| formula | space group | case | method | remark | result | measured |
|---|---|---|---|---|---|---|
| KAlP<sub>4</sub>O<sub>12</sub> | C2/m, No. 12 | - | r²SCAN shifted to the HSE06 gap | - | direct absorption onset at α = 1 μm⁻¹ 8.24 eV; computed absorption onset energy minus bandgap 0.98 eV; direct absorption onset at α = 10 μm⁻¹ 9.37 eV; direct optical absorption coefficient α at λ = 589 nm 0.00 per μm; ideal solar cell efficiency η (thickness L = 0.5 μm, direct absorption) 0.0 % | - |
| Sc<sub>5</sub>NbGa<sub>6</sub> | C2/m, No. 12 | - | r2SCAN | - | Fermi-level density of states 0.56 per eV per atom | - |
| BaScCo<sub>4</sub>P<sub>4</sub> | P4/mmm, No. 123 | - | r2SCAN | - | worst-axis ρ<sub>0λ</sub> 44.0 ×10⁻¹⁶ Ω m²; current spin polarization 18 % | - |
| Mg<sub>4</sub>SnSi | P4/mmm, No. 123 | - | r2SCAN | - | linear pressure coefficient of E<sub>g</sub> -26.5 meV/GPa; computed band-gap deformation potential dE_g/d ln V 1.37 eV; computed direct-gap volume deformation potential a<sub>V</sub> 0.83 eV; B 51.5 GPa | - |
| Y<sub>2</sub>Ni<sub>2</sub>Pt<sub>5</sub>Al | P4/mbm, No. 127 | - | r2SCAN | - | average Bader volume of Y 13.3 Å3; average Bader volume of Ni 11.1 Å3; average Bader volume of Pt 21.2 Å3; average Bader volume of Al 7.8 Å3 | - |
| ZnTa<sub>2</sub>O<sub>6</sub> | P4<sub>2</sub>/mnm, No. 136 | V<sub>Zn</sub> defect, in the growth limit that most favours this defect | r²SCAN with HSE06 band edges | - | energy of formation for net charge +2 with the electron chemical potential at the VBM 1.80 eV; energy of formation for net charge 0 with the electron chemical potential at the VBM 4.43 eV; energy of formation for net charge -2 with the electron chemical potential at the VBM 5.28 eV | - |
| chalcopyrite-type ZnSiP<sub>2</sub> | - | uniaxial strain ε = -3% along [110] | HSE06 | - | computed smallest direct gap 1.993 eV; strain energy 8.372 meV/atom; σ (uniaxial, tension positive) -4.680 GPa | unstrained ZnSiP2 (chalcopyrite, I-42d): smallest direct gap 2.96 eV (298 K, at Gamma) |
| Ti2Ni2Be15 | R-3m | - | r2SCAN | - | formation energy -0.26 eV per atom | - |
| Li<sub>2</sub>Ta<sub>2</sub>SeS<sub>3</sub> | P3m1, No. 156 | uniaxial strain ε = +1.5% along [1-100] | AM05 | - | computed E<sub>gap</sub> 0.68 eV | - |
| BaLaPt<sub>2</sub>Zn<sub>2</sub> | P-3m1, No. 164 | - | BLYP | - | bulk modulus 60 GPa | - |
| (101) SrIrGe<sub>3</sub> surface | I4mm, No. 107 | top layer Sr, then Ge and Ir | r2SCAN | - | work function Φ 2.24 eV | - |
| I4/mmm Pt2Si(101) on P21/m PbTi3O7(100) | - | - | r²SCAN+rVV10 | this method failed a lab check: work of separation | interfacial work of separation 0.67 J/m² | - |